Calculated properties

| compound | symmetry | method | result |
|---|---|---|---|
| C₇H₅IO₂ | P2₁, No. 4 | r2SCAN+rVV10 | unit cell volume 346.2 Å³; number of formula units Z 2 |
| iron diantimonide | Pnnm, No. 58 | r²SCAN | unit cell volume (6 atoms) 126.8 Å³; volume per atom 21.13 Å³ |
| rock-salt LaS | Fm-3m | r²SCAN | unit cell volume (8 atoms) 204.2 Å³ |
| NbIr3 | Pm-3m | PBEsol | unit cell volume 58.48 Å³; number of atoms in the cell 4 |
| Ba2CaSe3 | P-3m1 | PBEsol | unit cell volume (6 atoms) 190.4 Å³; volume per atom 31.74 Å³ |
| K3Cu2MgF9 | P4/mmm | r²SCAN | unit cell volume 192.2 Å³; number of atoms in the cell 15; volume per atom 12.81 Å³ |
| Cu2 Ru1 | P-3m1, No. 164 | HISS | unit cell volume 37.36 Å³; number of atoms in the cell 3 |
| Fe2 Ni4 Y3 | C2/m, No. 12 | r²SCAN | unit cell volume 313.0 Å³; number of atoms in the cell 18; volume per atom 17.39 Å³ |
| antifluorite potassium sulfide | - | r2SCAN-L | unit cell volume 398.6 Å³; number of atoms in the cell 12 |
| Ag3 Au1 Ca2 Mg2 Zn2 | C2, No. 5 | r²SCAN | unit cell volume 426.1 Å³; number of atoms in the cell 20; volume per atom 21.30 Å³ |
| Cd2 Mg1 Pb1 Se6 Zn2 | Cm, No. 8 | PET-OMat-S (machine-learned potential) | unit cell volume (Z = 2) 666.3 Å³; volume per atom 27.76 Å³ |
| Hf2 Pd1 Si2 | Immm, No. 71 | r2SCAN+rVV10 | unit cell volume (Z = 2) 163.5 Å³ |
| potassium hexafluoronickelate(IV) | Fm-3m, No. 225 | r2SCANh | unit cell volume 518.0 Å³; number of formula units Z 4 |
| Li2 Mg2 Te3 | Cmcm, No. 63 | r²SCAN | unit cell volume (28 atoms) 870.0 Å³ |
| Au2 Be1 | I4/mmm, No. 139 | LDA | unit cell volume 81.84 Å³; number of formula units Z 2; volume per atom 13.64 Å³ |
| Hf1 Si8 W3 | Cmmm, No. 65 | PET-OMAD-S (machine-learned potential) | unit cell volume (24 atoms) 334.3 Å³ |